Calculated properties

Q: What does PBEsol give for NbCrMo₆ (No. 123)?
A: The unit cell volume (Z = 1) is 121.0 Å³.

Q: What does PBEsol give for YO (Fm-3m)?
A: The cell volume V (Z = 4) is 107.7 Å³.

Task: estimate the r2SCAN result for Ba₂ZrF₈ (No. 62).
Answer: conventional cell volume (Z = 4) 648.1 Å³

Task: estimate the PET-OMat-S (machine-learned potential) result for MgSnO₂ (No. 156).
Answer: cell volume V (Z = 1) 64.04 Å³ and volume per atom 16.01 Å³

Task: estimate the mBEEF result for Cs2TcBr6 (Fm-3m).
Answer: volume of the unit cell 1322 Å³ and number of formula units Z 4

Q: What does PBEsol give for Al₃BP₃N (No. 25)?
A: The cell volume V is 247.3 Å³ and the number of atoms in the cell is 16.

Task: estimate the r2SCAN result for Sc₃Mg₂Zr₂Nb₄Al₉ (No. 160).
Answer: volume of the conventional unit cell (hexagonal axes, 60 atoms) 1088 Å³ and volume per atom 18.14 Å³

Q: What does r2SCAN give for CdZn5Ga4 (R-3m)?
A: The unit-cell volume (hexagonal axes) is 496.2 Å³ and the number of formula units Z is 3.

Task: estimate the r2SCAN result for InRuO₄ (No. 13).
Answer: unit-cell volume (Z = 2) 139.7 Å³

Q: What does BEEF-vdW give for ScAuAg (No. 107)?
A: The volume of the conventional unit cell (6 atoms) is 115.7 Å³.

Task: estimate the r2SCAN0 result for Y₂W₃O₁₂ (No. 32).
Answer: unit-cell volume 1130 Å³ and number of atoms in the cell 68

Q: What does r2SCAN give for W5VN6 (P-6m2)?
A: The cell volume V (Z = 1) is 119.1 Å³.

Q: What does HISS give for HgZnTe₂ (No. 115)?
A: The unit cell volume is 251.6 Å³ and the number of formula units Z is 2.

Q: What does revPBE give for PdNi₃Si₄ (No. 6)?
A: The cell volume V (Z = 1) is 105.6 Å³.

Q: What does r2SCAN+rVV10 give for RaCa3Ti4O12 (I4mm)?
A: The cell volume is 496.8 Å³ and the number of formula units Z is 2.

Q: What does PBEsol give for TiNiSi-type MnCoGe?
A: The volume of the unit cell is 148.3 Å³ and the number of formula units Z is 4.

Task: estimate the r2SCAN result for CdHg₃S₃Se (No. 160).
Answer: cell volume (hexagonal axes, 24 atoms) 519.0 Å³

Task: estimate the MACE-MPA-0 (machine-learned potential) result for In₂PAs (No. 156).
Answer: unit cell volume 112.3 Å³, number of atoms in the cell 4 and volume per atom 28.08 Å³

Q: What does r2SCAN+rVV10 give for Cs₄Zr₅O₁₂ (No. 164)?
A: The volume of the unit cell (21 atoms) is 356.4 Å³.

Task: estimate the HSEsol result for NbW₂CN₂ (No. 8).
Answer: cell volume V 121.8 Å³ and number of formula units Z 2

Q: What does PBEsol give for Mg2CrMoO8 (Amm2)?
A: The unit cell volume (Z = 2) is 301.9 Å³.

Q: What does PBEsol give for Ag2HgSnS2Te2 (Aem2)?
A: The volume of the unit cell (32 atoms) is 899.5 Å³.

Q: What does PET-MAD-S 1.6 (machine-learned potential) give for Hf3Si3N8 (P-6)?
A: The unit-cell volume (14 atoms) is 187.6 Å³.

Q: What does r2SCAN+rVV10 give for RaS (Fm-3m)?
A: The unit cell volume (Z = 4) is 285.6 Å³.

Q: What does r2SCAN give for LuVGe (No. 129)?
A: The conventional cell volume is 109.6 Å³ and the number of formula units Z is 2.

Q: What does HSE06 give for CuFe₂Se₄ (No. 12) (remark: doubtful: the cell isn't fully relaxed)?
A: The conventional cell volume (14 atoms) is 252.8 Å³ and the volume per atom is 18.06 Å³.

Task: estimate the PBE+D3(BJ) result for Nb₂S₃Se (No. 6).
Answer: unit cell volume 230.0 Å³ and number of atoms in the cell 12

Task: estimate the HSE06 result for Zr₄RhGe (No. 97).
Answer: unit cell volume (12 atoms) 236.1 Å³

Task: estimate the BLYP result for ZnLaNi2As2 (P-3m1).
Answer: volume of the unit cell 109.9 Å³, number of atoms in the cell 6 and volume per atom 18.31 Å³

Q: What does r2SCAN give for CsTlP₂S₆ (No. 44)?
A: The unit cell volume (Z = 2) is 575.4 Å³.

Q: What does r2SCAN give for Na4(O2)F5 (C2/m)?
A: The unit cell volume (Z = 2) is 269.3 Å³.

Task: estimate the r2SCAN result for Na₂O₂ (No. 71).
Answer: conventional cell volume 103.2 Å³, number of atoms in the cell 8 and volume per atom 12.90 Å³